Calculated properties

Task: estimate the DFT-r2SCAN result for F1 La1 Te1 (P63/mmc, #194).
Answer: modulus of rigidity (G) 40.0 GPa, Young's modulus 101 GPa, negative ratio of transverse to axial strain 0.27, density 6.49 g/cm3, K 72.1 GPa and universal anisotropy index A^U 0.09

Q: What does DFT-r2SCAN give for Sc4MoSi3 (I4/mcm)?
A: The modulus of rigidity (G) is 55.9 GPa, the Young's modulus is 145 GPa, the negative ratio of transverse to axial strain is 0.29, the density is 4.20 g/cm3, the K is 116 GPa and the universal anisotropy index A^U is 0.95.

Q: What does r2SCAN+rVV10 give for Cs4 In5 P8 Ta1 (I222, #23)?
A: The modulus of rigidity (G) is 16 GPa and the Young's modulus is 41 GPa.

Task: estimate the r2SCAN+rVV10 result for C12H12Dy2N2O16 (P-1, #2).
Answer: modulus of rigidity (G) 16.7 GPa, Young's modulus 43.1 GPa, negative ratio of transverse to axial strain 0.30, density 2.97 g/cm3, K 26.8 GPa and universal anisotropy index A^U 5.1

Task: estimate the DFT-r2SCAN result for P27 Y1 Zr26 (Fm-3m, #225).
Answer: modulus of rigidity (G) 81 GPa and Young's modulus 205 GPa

Q: What does DFT-r2SCAN give for Al3 Cu2 Fe1 Sc1 Zr2 (Amm2, #38)?
A: The modulus of rigidity (G) is 57.1 GPa, the Young's modulus is 147 GPa, the negative ratio of transverse to axial strain is 0.29, the density is 5.48 g/cm3, the K is 117 GPa and the universal anisotropy index A^U is 0.52.

Q: What does DFT-r2SCAN give for V5Co (Cmmm)?
A: The modulus of rigidity (G) is 67 GPa.

Task: estimate the DFT-r2SCAN result for Nb5 S2 (C2/c, #15).
Answer: modulus of rigidity (G) 57.5 GPa, Young's modulus 157 GPa, negative ratio of transverse to axial strain 0.36, density 7.64 g/cm3, K 188 GPa and universal anisotropy index A^U 0.80

Q: What does DFT-r2SCAN give for Mg1 Mo1 Sn4 (I4/mcm, #140)?
A: The modulus of rigidity (G) is 39.3 GPa, the Young's modulus is 99.8 GPa, the negative ratio of transverse to axial strain is 0.27, the density is 7.20 g/cm3, the K is 72.8 GPa and the universal anisotropy index A^U is 1.2.

Q: What does DFT-r2SCAN give for pyrite-type RhS2?
A: The modulus of rigidity (G) is 47.4 GPa, the Young's modulus is 127 GPa, the negative ratio of transverse to axial strain is 0.34, the density is 5.87 g/cm3, the K is 134 GPa and the universal anisotropy index A^U is 0.05.

Task: estimate the DFT-r2SCAN result for Ca1 Cu1 Mg1 (Cmcm, #63).
Answer: modulus of rigidity (G) 21.6 GPa, Young's modulus 55.4 GPa, negative ratio of transverse to axial strain 0.28, density 3.11 g/cm3, K 42.3 GPa and universal anisotropy index A^U 0.77

Q: What does DFT-r2SCAN give for Ni12 P7 Yb2 (P-6, #174)?
A: The modulus of rigidity (G) is 69.1 GPa, the Young's modulus is 184 GPa, the negative ratio of transverse to axial strain is 0.33, the density is 8.29 g/cm3, the K is 178 GPa and the universal anisotropy index A^U is 0.08.

Task: estimate the DFT-r2SCAN result for K2 Mo2 O7 (P-1, #2).
Answer: modulus of rigidity (G) 15.7 GPa, Young's modulus 40.5 GPa, negative ratio of transverse to axial strain 0.29, density 3.61 g/cm3, K 30.7 GPa and universal anisotropy index A^U 1.9

Task: estimate the DFT-r2SCAN result for Nb4 Pt1 Ta4 (I4/mmm, #139).
Answer: modulus of rigidity (G) 70.5 GPa, Young's modulus 190 GPa, negative ratio of transverse to axial strain 0.35, density 13.5 g/cm3, K 206 GPa and universal anisotropy index A^U 0.03

Q: What does DFT-r2SCAN give for Cu1 Ge1 Sb1 Se1 (R3m, #160)?
A: The modulus of rigidity (G) is 30 GPa and the Young's modulus is 76 GPa.

Q: What does r2SCAN+U give for Al1 Cr1 Fe1 O4 (C2/c, #15)?
A: The modulus of rigidity (G) is 80.4 GPa, the Young's modulus is 212 GPa, the negative ratio of transverse to axial strain is 0.32, the density is 4.67 g/cm3, the K is 197 GPa and the universal anisotropy index A^U is 0.94.